First-principles data

## hexagonal La2O3, Ge–O complex (Ge(La)–O(i))
r²SCAN results
remark: some electrons of Ge_La–O_i(-5) may be the host's own; the host may rearrange around Ge_La–O_i(-5)
association energy (Ge(La)³⁻ + O(i)²⁻ -> (Ge(La)-O(i))⁵⁻, positive means attraction): -0.14 eV

## In2RhBa3 (C2/c, #15)
r²SCAN results
atomic volume: 38.2 Å³ per atom

## Pd8BAs2 (C2/m, #12)
r²SCAN results
minimum Pd–B interatomic distance: 2.13 Å
minimum Pd–As interatomic distance: 2.39 Å

## anatase TiO2, vacancy–H complex (V(Ti)–H(i))
r²SCAN results
remark: the host may rearrange around v_Ti–H_i(0)
metastable (0/-) level relative to the valence band maximum: 1.13 eV

## D88 Zr5Si3
rev-vdW-DF2 results
longitudinal velocity of sound: 6.45 km/s
shear wave velocity: 3.78 km/s
Debye temperature: 466 K
observed: Debye temperature = 434 K (calorimetric, low-temperature specific heat)

## TiNb2Ga4 (I4/mmm)
r²SCAN results
ε_1 at 633 nm: 6.2
imaginary dielectric function ε_2(633 nm): 23

## Sr3N2 (R-3c, #167)
r²SCAN results
B/G ratio: 2.15
v_l: 4.69 km/s
S-wave velocity V_S: 2.51 km/s
mean sound velocity v_m: 2.81 km/s
Debye temperature: 296 K
theoretical minimum κ_L: 0.68 W/m-K

## Na2GeOsO6 (P1, #1), Os-189 Mossbauer data
r²SCAN results
Os Mössbauer isomer shift with respect to the ¹⁸⁹Ir source: -1.02 mm/s

## stannite CuZn2InS4 (I-42m)
r2SCAN+rVV10 results
E_form: -0.80 eV/atom

## Y4P3Se (I4/mmm, #139), Hf-for-Y substitution (next to 5 P and 1 Se), 1 in 16
LDA results
density of states N(E) averaged over approximately E_F ± 0.4 eV: 0.261 states/eV per atom

## MnNd2BaSeS4 (Pnma, #62)
r²SCAN results
remark: 4f moments left out
magnetization M: 0.00 Bohr magnetons per atom

## BeGeN2 (Pna21), holes
HSE06 + spin-orbit coupling results
Seebeck coefficient (1e+18 cm⁻³ doping, 600 K): 689 μV K⁻¹
Seebeck coefficient (1e+19 cm⁻³ doping, 600 K): 492 μV K⁻¹
Seebeck coefficient (1e+20 cm⁻³ doping, 600 K): 300 μV K⁻¹
Seebeck coefficient (1e+21 cm⁻³ doping, 600 K): 134 μV K⁻¹

## Fr5BrF4 (C2/m, #12)
r2SCAN+rVV10 results
average Fr Bader charge: 0.89 e
average Br Bader charge: -0.82 e
average F Bader charge: -0.90 e

## Ga2BaO4 (Cmc2_1, #36), (010) slab, terminated by Ba over BaO2, from the bulk band edges
r²SCAN results
surface electron affinity: 0.94 eV

## Rh6WV (P-6m2, #187)
r²SCAN results
Im ε_inter at ħω = 3 eV: 33
Im ε_inter at ħω = 5 eV: 8.8

## VTi2SiC4 (P3m1), -0.5% uniaxial strain along [11-20]
r2SCAN+rVV10 results
density of states N(E) averaged over approximately E_F ± 0.2 eV: 0.316 states/eV per atom

## Ba2Mg12Ge7 (P-3)
r²SCAN results
E_form: -0.43 eV/atom

## HfZrVSe6 (P312)
HSE06 results
maximum local spin moment: 1.765 Bohr magnetons

## Na4Li5B3O9 (C2/c, #15), at 300 K
r²SCAN results
median mean free path Λ of thermal energy carriers: 7.6 nm
median group velocity of heat-carrying phonons: 3.2 km/s
median heat-carrier lifetime: 2.3 ps

## InAuBa2O4 (P4/mmm, #123), free holes
HSE06 + spin-orbit coupling results
Seebeck coefficient (1e+18 cm⁻³ doping, 300 K): 479 μV K⁻¹

## Al3PAs2 (Imm2, #44)
GGA-PBEsol results
remark: without LO-TO splitting
top zone-centre optical mode: 417 cm-1

## Zn2PtSc (Pmmn, #59), (010) slab, terminated by a half-occupied layer of ScPt over Zn
r²SCAN results
outward relaxation of surface Sc atoms relative to the slab center: -0.32 Å
outward relaxation of surface Pt atoms relative to the slab center: -0.27 Å

## Rb2Sc2B2TeO10 (P21/c)
r²SCAN results
E_form: -2.50 eV/atom

## Ga4Ag4Sr3 (Immm, #71)
LDA results
bulk modulus B: 56 GPa